DFT results

1. YbHg(100) [Pm-3m]/Rh2O3(100) [Pbcn] interface: r2SCAN+rVV10 (remark: this method failed a lab check: work of separation) work of separation 4.59 J/m²
2. P-3m1 TiTe2(0001) on Fm-3m ZrN(100): r2SCAN+rVV10 work of separation 1.40 J/m², shortest distance across 3.01 Å, contact potential 2.86 eV
3. Ir(111) on ZnTiO3(10−14) (ilmenite structure): r2SCAN+rVV10 (remark: this method failed a lab check: a work of adhesion's change between two substrates) work of separation 1.48 J/m², work of adhesion (at most twice the metal's surface energy) 1.48 J/m², contact angle 119 degrees
4. Y2SiO5(10-1) [C2/c]/HfGeO4(112) [I41/a] interface: r2SCAN+rVV10 work of separation 1.62 J/m², shortest distance across 1.83 Å, interface dipole -1.84 eV
5. MnGa(001) [P4/mmm]/Sb2Se3(100) [Pnma] interface: r2SCAN+rVV10 (remark: this method failed a lab check: work of separation) work of separation 1.79 J/m²
6. MoTe2(001) [P21/m]/Ti5Te4(110) [I4/m] interface: r2SCAN+rVV10 work of separation 0.39 J/m², shortest distance across 3.07 Å, contact potential 0.87 eV
7. MgS(100) [Fm-3m]/TlSe(110) [I4/mcm] interface: r2SCAN+rVV10 work of separation 0.241 J/m², shortest distance across 3.22 Å, interface dipole 0.0875 eV
8. TiO2(100) [P42/mnm]/ZnF2(100) [P42/mnm] interface, fit 3: r2SCAN+rVV10 work of separation 1.32 J/m², shortest distance across 1.86 Å, interface dipole -0.00525 eV
9. NbSeS bilayer: r2SCAN+rVV10 (remark: this method failed a lab check: work of separation) work of separation 0.392 J/m²
10. NiTe2(0001) [P-3m1]/MgBr2(0001) [P-3m1] interface: r2SCAN+rVV10 (remark: this method failed a lab check: work of separation) work of separation 0.25 J/m²
11. R-3m KNdS2(0001) on P63/mmc InSe(0001): r2SCAN+rVV10 work of separation 0.243 J/m², shortest distance across 3.51 Å, interface dipole -2.06 eV
12. Ca2SiO4(100) [Pnma]/MgGeN2(100) [Pna21] interface: r2SCAN+rVV10 work of separation 1.87 J/m², shortest distance across 1.97 Å, interface dipole -2.67 eV
13. CsF(100) [Fm-3m]/CaAgAs(10-10) [P-62m] interface: r2SCAN+rVV10 work of separation 0.733 J/m², shortest distance across 2.14 Å, interface dipole -2.13 eV
14. NbRu(101) [P4/mmm]/Th(111) [Fm-3m] interface, fit 3: r2SCAN+rVV10 work of separation 3.69 J/m², shortest distance across 2.62 Å, contact potential 0.619 eV
15. ZrSiSe(001) [P4/nmm]/Y3TaO7(010) [C2221] interface: r2SCAN+rVV10 (remark: this method failed a lab check: work of separation) work of separation 1.01 J/m²
16. Ba2ZnBi2(010) [Ibam]/CuAlSe2(101) [I-42d] interface: r2SCAN+rVV10 work of separation 0.655 J/m², shortest distance across 2.86 Å, interface dipole -1.77 eV